DFT results

According to LDA, InSc3N4 [Pm-3m, cubic] has a volume of the conventional unit cell of 90.33 Å³ and a number of atoms in the cell of 8.
According to r2SCAN+rVV10, FeSi2 [I4/mcm, tetragonal] (remark: not the ground state) has a unit-cell volume (Z = 4) of 145.4 Å³ and a volume per atom of 12.12 Å³.
At the r2SCAN+rVV10 level, MnCd4Te5 [I-4, tetragonal] shows a cell volume V (20 atoms) of 678.2 Å³.
According to GGA-PBEsol, Au2NbTi2B4 [P-3m1, trigonal] has a cell volume of 104.1 Å³ and a number of atoms in the cell of 9.